DFT results

melt-quenched amorphous 72HfO2–28SiO2 (mol%) / r2SCAN+rVV10 (remark: a learned potential made the glass; this method failed its lab check; its conductivities tend to be low) / AF thermal conductivity at room temperature: 0.693 W/m·K / thermal diffusivity at room temperature: 0.297 mm²/s
melt-quenched amorphous Sb30P8Te62 / r2SCAN+rVV10 (remark: a learned potential made the glass; this method failed its lab check; its conductivities tend to be low) / AF thermal conductivity at room temperature: 0.159 W/m·K / thermal diffusivity at room temperature: 0.136 mm²/s
melt-quenched amorphous Ge32As20Se28Te20 / r2SCAN+rVV10 (remark: a learned potential made the glass; this method failed its lab check; its conductivities tend to be low) / AF thermal conductivity at room temperature: 0.151 W/m·K / thermal diffusivity at room temperature: 0.113 mm²/s
melt-quenched amorphous 67.9HfO2–21.2Al2O3–10.9SiO2 (mol%) / r2SCAN+rVV10 (remark: a learned potential made the glass; this method failed its lab check; its conductivities tend to be low) / AF thermal conductivity at room temperature: 0.802 W/m·K / thermal diffusivity at room temperature: 0.327 mm²/s
melt-quenched amorphous Si0.84Zr0.16O0.669N0.887 / r2SCAN+rVV10 (remark: a learned potential made the glass; this method failed its lab check; its conductivities tend to be low) / AF thermal conductivity at room temperature: 1.00 W/m·K / thermal diffusivity at room temperature: 0.500 mm²/s
amorphous Hf53Al25Zr22 oxide / r2SCAN+rVV10 (remark: a learned potential made the glass; this method failed its lab check; its conductivities tend to be low) / AF thermal conductivity at room temperature: 0.896 W/m·K / thermal diffusivity at room temperature: 0.353 mm²/s
melt-quenched amorphous 61.7ZnO–31.9SnO2–6.4Ga2O3 (mol%) / r2SCAN+rVV10 (remark: a learned potential made the glass; this method failed its lab check; its conductivities tend to be low) / AF thermal conductivity at room temperature: 0.796 W/m·K / thermal diffusivity at room temperature: 0.304 mm²/s
amorphous Si51Ti25La18Zr6 oxide / r2SCAN+rVV10 (remark: a learned potential made the glass; this method failed its lab check; its conductivities tend to be low) / AF thermal conductivity at room temperature: 0.769 W/m·K / thermal diffusivity at room temperature: 0.374 mm²/s